Calculated properties

Crystal	Space group	Theory	Result
AgF₆Ni	R3̄	r2SCAN+U	elastic constant (C15) -10.2 GPa
InIrLa₃	P2₁/m	r2SCAN meta-GGA	elastic constant (C44) 13.1 GPa; elastic constant (C55) 9.3 GPa; elastic constant (C66) 20.8 GPa; elastic constant (C15) 1.6 GPa; elastic constant (C25) -0.9 GPa; elastic constant (C35) -9.7 GPa
Cu₃GeS₃Se	Cm	r2SCAN meta-GGA	elastic constant (C11) 135 GPa; elastic constant (C12) 44.5 GPa; elastic constant (C13) 69.4 GPa; elastic constant (C22) 129 GPa; elastic constant (C23) 71.2 GPa; elastic constant (C33) 111 GPa
C₁₀H₁₁NO₄	P1̄	r2SCAN+rVV10	elastic constant (C24) -0.3 GPa; elastic constant (C25) 1.5 GPa; elastic constant (C26) -0.5 GPa; elastic constant (C34) -18.9 GPa; elastic constant (C35) 17.5 GPa; elastic constant (C36) -10.1 GPa
pseudo-hollandite Cr₅Se₈Tl	-	r2SCAN meta-GGA	elastic constant (C46) 8.4 GPa
IrRhSi₂Y₂	Pmc2₁	r2SCAN meta-GGA	elastic constant (C44) 77.6 GPa; elastic constant (C55) 87.7 GPa; elastic constant (C66) 102 GPa
Al₂NTi₆	I4/mmm	r2SCAN meta-GGA	elastic constant (C11) 244 GPa; elastic constant (C12) 61.3 GPa; elastic constant (C13) 132 GPa; elastic constant (C33) 155 GPa; elastic constant (C44) 98.9 GPa; elastic constant (C66) 27.4 GPa
Zr5Ru6Sb	Immm	r2SCAN meta-GGA	elastic constant (C11) 305 GPa; elastic constant (C12) 138 GPa; elastic constant (C13) 148 GPa; elastic constant (C22) 310 GPa; elastic constant (C23) 137 GPa; elastic constant (C33) 300 GPa
C₃H₁₀CuO₈	P1̄	r2SCAN+rVV10	elastic constant (C45) 0.0 GPa; elastic constant (C46) 1.0 GPa; elastic constant (C56) -1.3 GPa
B₂C₂Mg	Pnnm	r2SCAN meta-GGA	elastic constant (C44) 66.8 GPa; elastic constant (C55) 256 GPa; elastic constant (C66) 54.6 GPa
Ir₂LaTiZr	I4̄m2	r2SCAN meta-GGA	elastic constant (C11) 182 GPa; elastic constant (C12) 119 GPa; elastic constant (C13) 111 GPa; elastic constant (C33) 182 GPa; elastic constant (C44) 22.3 GPa; elastic constant (C66) 46.9 GPa
C₈H₈Br₂F₂	P2₁/c	r2SCAN+rVV10	elastic constant (C44) 9.7 GPa; elastic constant (C55) 8.7 GPa; elastic constant (C66) 9.1 GPa; elastic constant (C15) 0.4 GPa; elastic constant (C25) -0.4 GPa; elastic constant (C35) 0.7 GPa
Ga₂OSc₆	Fm3̄m	r2SCAN meta-GGA	elastic constant (C11) 124 GPa; elastic constant (C12) 67.3 GPa; elastic constant (C44) 56.9 GPa
Ba₈SbSn₂	C2/m	r2SCAN meta-GGA	elastic constant (C11) 22.3 GPa; elastic constant (C12) 13.0 GPa; elastic constant (C13) 9.3 GPa; elastic constant (C22) 35.2 GPa; elastic constant (C23) 13.9 GPa; elastic constant (C33) 25.6 GPa
CrSeS	P-3m1	r2SCAN+rVV10	elastic constant (C11) 138 GPa; elastic constant (C12) 37.2 GPa; elastic constant (C13) 12.5 GPa; elastic constant (C33) 36.0 GPa; elastic constant (C44) 7.3 GPa; elastic constant (C14) -0.7 GPa
Na2Ba2SrAl4F20	P21/c	r2SCAN meta-GGA	elastic constant (C46) 1.3 GPa
AgIn₂Mg₆	C2/m	r2SCAN meta-GGA	elastic constant (C44) 21.7 GPa; elastic constant (C55) 16.4 GPa; elastic constant (C66) 23.6 GPa; elastic constant (C15) 5.2 GPa; elastic constant (C25) -3.4 GPa; elastic constant (C35) -2.2 GPa
La₅Y₃	Pmmm	r2SCAN meta-GGA	elastic constant (C11) 39.0 GPa; elastic constant (C12) 19.2 GPa; elastic constant (C13) 21.9 GPa; elastic constant (C22) 43.0 GPa; elastic constant (C23) 19.7 GPa; elastic constant (C33) 45.1 GPa
DyGaMn	P6̄2m	r2SCAN meta-GGA	elastic constant (C11) 132 GPa; elastic constant (C12) 37.2 GPa; elastic constant (C13) 52.9 GPa; elastic constant (C33) 127 GPa; elastic constant (C44) 72.9 GPa
As₂O₉Sr₂V	Cc	r2SCAN+U	elastic constant (C44) 49.2 GPa; elastic constant (C55) 64.6 GPa; elastic constant (C66) 29.9 GPa; elastic constant (C15) -15.0 GPa; elastic constant (C25) 5.2 GPa; elastic constant (C35) -1.0 GPa
B₂OsTm	Pnma	r2SCAN meta-GGA	elastic constant (C44) 182 GPa; elastic constant (C55) 161 GPa; elastic constant (C66) 106 GPa
Pd₂Si₃Y₃	Cmcm	r2SCAN meta-GGA	elastic constant (C11) 201 GPa; elastic constant (C12) 83.5 GPa; elastic constant (C13) 49.6 GPa; elastic constant (C22) 177 GPa; elastic constant (C23) 64.0 GPa; elastic constant (C33) 163 GPa
Ca₂Cu₃O₅	Cmmm	r2SCAN meta-GGA	elastic constant (C11) 343 GPa; elastic constant (C12) 172 GPa; elastic constant (C13) 25.0 GPa; elastic constant (C22) 340 GPa; elastic constant (C23) 34.1 GPa; elastic constant (C33) 158 GPa
AlAuFe₂	I4/mmm	r2SCAN meta-GGA	elastic constant (C11) 198 GPa; elastic constant (C12) 192 GPa; elastic constant (C13) 96.1 GPa; elastic constant (C33) 229 GPa; elastic constant (C44) 69.8 GPa; elastic constant (C66) 139 GPa